First-principles data

Ba2ScO3F (space group I4mm), oxygen-site vacancy, 4b (0 0.5 0.14), allowed μ_i giving the lowest defect E_form / r2SCAN with HSE06 band edges (remark: further charges may be stable) / formation energy E_f of the defect with charge +2 for a Fermi level at the top of the valence band -5.61 eV / formation energy E_f of the defect with charge +1 for a Fermi level at the top of the valence band -2.78 eV / formation energy E_f of the defect with charge 0 for a Fermi level at the top of the valence band 1.12 eV
YZnAsO (space group P4/nmm), lithium-for-zinc substitution, at the allowed chemical potentials that minimize its formation energy / r2SCAN with HSE06 band edges / formation energy E_f of the defect with charge 0 for a Fermi level at the top of the valence band 0.50 eV / formation energy E_f of the defect with charge -1 for a Fermi level at the top of the valence band 0.51 eV